Calculated properties

monoclinic Ba<sub>5</sub>Si<sub>2</sub>N<sub>6</sub> (C2/m, #12) | r2SCAN | energy separation between the two highest valence bands: 0.13 eV
Pb4SnTeS4 (R3m) | r2SCAN+rVV10 | atomic volume: 27.2 A^3/atom
trigonal Y<sub>2</sub>ScN<sub>3</sub> (P-3m1, #164), Mn dopant on a Sc site, Δμ at the growth limit of lowest defect ΔH<sub>f</sub> | r2SCAN with HSE06 band edges (remark: further charges may be stable) | defect formation energy at the valence band maximum (q = -1): 2.16 eV
monoclinic Ag<sub>3</sub>BiF<sub>7</sub> (Cm, #8) | r2SCAN shifted to the HSE06 gap | real part of the refractive index for E ∥ b at 589 nm: 0.76 | principal refractive index at 589 nm (axis inclined 3° to c): 1.61 | principal refractive index at 589 nm (axis close to the bc-plane normal): 1.77